Computed values

Formula, Method, Remark, Result
"P63/mmc WSe2(0001) on F-43m GaAs(100), fit 2", r2SCAN+rVV10, -, work of interfacial separation 0.310 J m⁻²; minimum atom–atom distance between film and substrate 3.03 Å; interface dipole potential -0.284 eV
Pm-3m MgPd(110) on Fm-3m Ba2MgWO6(110), r2SCAN+rVV10, this method failed a lab check: work of separation, work of interfacial separation 1.24 J m⁻²
diplatinum silicide (112)/hafnium diboride (0001) stack, r2SCAN+rVV10, -, work of interfacial separation 4.68 J m⁻²; minimum atom–atom distance between film and substrate 2.65 Å; contact potential difference Φ(Pt2Si) − Φ(HfB2) 0.48 eV
titanium disilicide (001) (Fddd)/cesium azide (110) stack, r2SCAN+rVV10, this method failed a lab check: work of separation, work of interfacial separation 0.39 J m⁻²
P63/mmc BN(0001) on I4/mmm CaO2(001), r2SCAN+rVV10, -, work of interfacial separation 0.382 J m⁻²; minimum atom–atom distance between film and substrate 2.83 Å; interface dipole potential 0.00471 eV
Na(110) on Ti-ended Ti2SnC(0001) (211 MAX structure), r2SCAN+rVV10, -, work of separation (WoS) 1.38 J m⁻²; work of adhesion (capped at twice the metal surface energy) 0.53 J m⁻²; Young–Dupré contact angle 0 °; interlayer distance at the interface 2.90 Å
aluminum(111)/Ta2AlC(0001) stack, r2SCAN+rVV10, -, work of interfacial separation 4.00 J m⁻²; minimum atom–atom distance between film and substrate 2.63 Å; contact potential difference Φ(Al) − Φ(Ta2AlC) -1.03 eV
Zr2Se(100)/TbZn(110) stack, r2SCAN+rVV10, -, work of interfacial separation 1.82 J m⁻²; minimum atom–atom distance between film and substrate 2.72 Å; contact potential difference Φ(Zr2Se) − Φ(TbZn) 0.331 eV
P-4m2 InGaP2(100) [zincblende (110)] on Pnma SrSnO3(001), r2SCAN+rVV10, -, work of interfacial separation 1.60 J m⁻²; minimum atom–atom distance between film and substrate 1.61 Å; interface dipole potential 0.42 eV
tantalum(110)/B-type pentoxide-type niobium pentoxide (111), r2SCAN+rVV10, this method failed its lab check, work of separation (WoS) 2.85 J m⁻²; work of adhesion (capped at twice the metal surface energy) 2.85 J m⁻²; Young–Dupré contact angle 90 °
tetragonal molybdenum dioxide (100)/ZrNi3(10-11) stack, r2SCAN+rVV10, -, work of interfacial separation 2.93 J m⁻²; minimum atom–atom distance between film and substrate 1.87 Å; contact potential difference Φ(MoO2) − Φ(ZrNi3) 1.92 eV
yttrium dodecaboride (110)/trinickel boride (011) stack, r2SCAN+rVV10, -, work of interfacial separation 5.31 J m⁻²; minimum atom–atom distance between film and substrate 1.99 Å; contact potential difference Φ(YB12) − Φ(Ni3B) 0.69 eV